Calculated properties

[HSE06] TiNbO4 in I-4m2: volume = 12.4 Å³/atom
[DD-RSH-CAM with spin-orbit coupling] monoclinic BaZn(PO₄)F in P2₁/c, No. 14: calculated band gap = 8.83 eV
[r2SCAN+D3(BJ)-ATM] rhombohedral Cu₅Ge in R32, No. 155, (0001) biaxial strain, ε = +2.4%: electronic density of states near the Fermi level (within about 0.2 eV) = 0.301 states/eV per atom, energy difference ΔE with respect to the unstrained lattice = 11.12 meV/atom, ⟨σ∥⟩ (tension positive) = 5.861 GPa
[r2SCAN with HSE06 band edges] orthorhombic BaNb₂O₆ (barium metaniobate) in Pbam, No. 55, La_Ba center (remark: further charges may be stable): unpaired electron number in the q = +1 state = 0.00, unpaired electron number in the q = 0 state = 1
[r2SCAN and r2SCAN+rVV10] monoclinic Sb₂S₃ (antimony trisulfide) in P2₁/c, No. 14: highest infrared-active longitudinal optical mode frequency = 349 cm-1
[r2SCAN] orthorhombic SrAu₂In₂ in Pnma, No. 62: density = 9.51 g/cc, formation energy with respect to competing phases = -15 meV/atom, cohesive energy (E_coh) = 3.32 eV/atom, DOS at the Fermi level = 0.43 per eV per atom
[r2SCAN] orthorhombic Eu₃SiO₆ in Cmc2₁, No. 36: spontaneous magnetization = 1.55 T, spin polarization ratio at the Fermi level = 100 %
[r2SCAN with HSE06 band edges] Ag10Si3S11 in P-1, Ag vacancy, site 2i at 0.39 0.97 0.3, in the growth that favours it most: formation energy in the 0 charge state with the Fermi level at the valence band maximum = 0.65 eV, formation energy in the -1 charge state with the Fermi level at the valence band maximum = 0.81 eV
[r2SCAN+SOC] triclinic Ba₂B₁₀O₁₇ in P1̄, No. 2, holes (remark: The holes are so heavy that they may hop rather than move in bands, which the calculation assumes): thermopower S with 1e+18 carriers/cm³ at room temperature = 685 μV K⁻¹, thermopower S with 1e+19 carriers/cm³ at room temperature = 487 μV K⁻¹, thermopower S with 1e+20 carriers/cm³ at room temperature = 290 μV K⁻¹, thermopower S with 1e+21 carriers/cm³ at room temperature = 107 μV K⁻¹
[r2SCAN+DMFT at 600 K with a fixed double counting] Cr2Co4P3 in Pnma: spectral weight on magnetic ions normalised to the total at the poorer edge of the DMFT energy gap, assigned 0 if there is no gap or a broad band sets it = 0.00 %
[HSE06] Ti2MoSi in Ama2: electronic density of states near the Fermi level (within about 0.2 eV) = 0.730 states/eV per atom
[HSE06] α-alumina in R3̄c, No. 167, (Ge_Al + La_Al) complex: (3+/2+) charge transition level above the VBM = 0.06 eV, (3+/2+) charge transition level below the CBM = 8.05 eV, (2+/1+) charge transition level above the VBM = 0.46 eV, (2+/1+) charge transition level below the CBM = 7.64 eV, (1+/1−) charge transition level above the VBM = 5.63 eV, (1+/1−) charge transition level below the CBM = 2.48 eV